{"compound": "PdIrSi2", "space_group": "P4mm", "method": "DFT-PBEsol", "conventional cell volume [Å³]": 55.15, "number of formula units Z": 1}